Calculated properties

With r2SCAN meta-GGA, we obtain for Mg₃SeO₆ (space group R3̄) an effective mass of electrons of 0.58 m_0.